When Sr2Hf6N9 (P-31m) is calculated with DFT-r2SCAN, the unit-cell volume (Z = 1) is 236.3 Å³.
We ran DFT-PBEsol on orthorhombic Au3Zn2 (Immm, no. 71) and found that its cell volume is 156.9 Å³ and its number of atoms in the cell is 10.
We ran PET-OMAD-S (machine-learned potential) on tetragonal ZrPt6Cu (P4/mmm, no. 123) and found that its volume of the conventional unit cell is 120.2 Å³ and its number of atoms in the cell is 8.
We ran PET-OMat-S (machine-learned potential) on RuRhNi2Cu8 (I4/mmm) and found that its cell volume V is 289.3 Å³ and its number of formula units Z is 2.
When orthorhombic ordered Hf0.5Zr0.5PdGe (Pmn2_1, no. 31) is calculated with r²SCAN+D3(BJ)+SOC, the unit cell volume is 200.2 Å³, the number of atoms in the cell is 12 and the volume per atom is 16.69 Å³.
When Ga2NP (P3m1) is calculated with PET-MAD-S 1.6 (machine-learned potential), the volume of the unit cell is 62.33 Å³ and the number of formula units Z is 1.
When monoclinic Ag3Br2Cl3 (Cm, no. 8) is calculated with DFT-PBEsol, the conventional cell volume is 394.3 Å³ and the number of atoms in the cell is 16.
When NaAg2F4 (I41/amd) is calculated with DFT-r2SCAN, the unit cell volume is 406.3 Å³ and the number of formula units Z is 4.
When rhombohedral CdSn3Se4 (R-3m, no. 166) is calculated with PET-OMAD-S (machine-learned potential), the conventional cell volume (hexagonal axes, 24 atoms) is 607.4 Å³.
We ran DFT-PBEsol on monoclinic Ta5Cu (C2/m, no. 12) and found that its conventional cell volume is 201.3 Å³ and its number of formula units Z is 2.
When orthorhombic MgZrO3 (Imma, no. 74) is calculated with DFT-PBEsol, the cell volume is 235.2 Å³ and the number of atoms in the cell is 20.
When tetragonal TiW2Cu (P4mm, no. 99) is calculated with vdW-DF3-opt2, the unit cell volume (4 atoms) is 59.35 Å³.
We ran TM on L12 FePd3 (Pm-3m, no. 221) and found that its unit-cell volume (Z = 1) is 56.58 Å³.
We ran DFT-PBEsol on hexagonal RbAgTe (P6_3/mmc, no. 194) and found that its unit cell volume (Z = 2) is 199.8 Å³.
We ran DFT-r2SCAN on rhombohedral ordered KTa0.5Nb0.5O3 (R3m, no. 160) and found that its volume of the unit cell (hexagonal axes, 30 atoms) is 385.5 Å³ and its volume per atom is 12.85 Å³.
When rhombohedral MnPtNi2 (R-3m, no. 166) is calculated with PET-OMat-S (machine-learned potential) (remark: not the ground state), the conventional cell volume (hexagonal axes) is 154.3 Å³ and the number of formula units Z is 3.
When triclinic C6H14AgN4O12 (P-1, no. 2) is calculated with rVV10, the unit cell volume (Z = 1) is 344.1 Å³.
We ran DFT-PBEsol on rhombohedral CaAg4Sb2 (R-3m, no. 166) and found that its unit-cell volume (hexagonal axes, 21 atoms) is 447.7 Å³.
When tetragonal Hf2FeSi (I-4m2, no. 119) is calculated with DFT-r2SCAN (remark: doubtful: the cells may be in different spin or electronic states, so their differences needn't come from the stated change), the cell volume V (Z = 4) is 264.5 Å³.
We ran DFT-HSE06 on tetragonal ordered Cs0.5Li0.5MnAs (P4mm, no. 99) and found that its conventional cell volume (6 atoms) is 159.9 Å³.
When tetragonal Mg2HfGa5 (I4/mmm, no. 139) is calculated with DFT-r2SCAN, the unit cell volume is 276.7 Å³ and the number of atoms in the cell is 16.
We ran DFT-r2SCAN on rhombohedral CsAuZn2 (R3m, no. 160) and found that its volume of the unit cell (hexagonal axes, 12 atoms) is 352.2 Å³.
We ran HSE12+SOC on Au2AgSn (R3m) and found that its volume of the unit cell (hexagonal axes, 12 atoms) is 254.6 Å³.
When monoclinic WSSe (Cm, no. 8) is calculated with r²SCAN+D3(BJ), the volume of the unit cell is 347.6 Å³ and the number of formula units Z is 6.